DFT-r2SCAN gives CaGeSeO6 (space group P312) an rms vibrational amplitude of calcium along a single axis at T = 298 K of 0.080 Å, an rms vibrational amplitude of germanium along a single axis at T = 298 K of 0.064 Å, an rms vibrational amplitude of selenium along a single axis at T = 298 K of 0.059 Å and an rms vibrational amplitude of oxygen along a single axis at T = 298 K of 0.077 Å.

DFT-r2SCAN predicts that Ba3InCl3F6 (space group P63/m) has an rms vibrational amplitude of barium along a single axis at T = 298 K of 0.099 Å, an rms vibrational amplitude of indium along a single axis at T = 298 K of 0.092 Å, an rms vibrational amplitude of chlorine along a single axis at T = 298 K of 0.136 Å and an rms vibrational amplitude of fluorine along a single axis at T = 298 K of 0.118 Å.

r2SCAN+rVV10 predicts that Cs2ZrSe3 (space group Cmcm) has an rms vibrational amplitude of cesium along a single axis at T = 298 K of 0.187 Å, an rms vibrational amplitude of zirconium along a single axis at T = 298 K of 0.122 Å and an rms vibrational amplitude of selenium along a single axis at T = 298 K of 0.183 Å.

r2SCAN+U gives CaTaWO6 (space group P42nm) an rms vibrational amplitude of calcium along a single axis at T = 298 K of 0.081 Å, an rms vibrational amplitude of tantalum along a single axis at T = 298 K of 0.060 Å, an rms vibrational amplitude of tungsten along a single axis at T = 298 K of 0.056 Å and an rms vibrational amplitude of oxygen along a single axis at T = 298 K of 0.081 Å.

r2SCAN+U gives BiNiIrO6 (space group P42nm) an rms vibrational amplitude of bismuth along a single axis at T = 298 K of 0.059 Å, an rms vibrational amplitude of nickel along a single axis at T = 298 K of 0.064 Å, an rms vibrational amplitude of iridium along a single axis at T = 298 K of 0.051 Å and an rms vibrational amplitude of oxygen along a single axis at T = 298 K of 0.080 Å.

DFT-r2SCAN predicts that scotlandite (PbSO3) has an rms vibrational amplitude of lead along a single axis at T = 298 K of 0.123 Å, an rms vibrational amplitude of sulfur along a single axis at T = 298 K of 0.097 Å and an rms vibrational amplitude of oxygen along a single axis at T = 298 K of 0.127 Å.

DFT-r2SCAN predicts that Mn3Co4Ga (space group I4/mmm) has an rms vibrational amplitude of manganese along a single axis at T = 298 K of 0.059 Å, an rms vibrational amplitude of cobalt along a single axis at T = 298 K of 0.061 Å and an rms vibrational amplitude of gallium along a single axis at T = 298 K of 0.064 Å.

DFT-r2SCAN predicts that Y3(BO3)S3 (space group P-1) has an rms vibrational amplitude of yttrium along a single axis at T = 298 K of 0.077 Å, an rms vibrational amplitude of boron along a single axis at T = 298 K of 0.078 Å, an rms vibrational amplitude of oxygen along a single axis at T = 298 K of 0.092 Å and an rms vibrational amplitude of sulfur along a single axis at T = 298 K of 0.080 Å.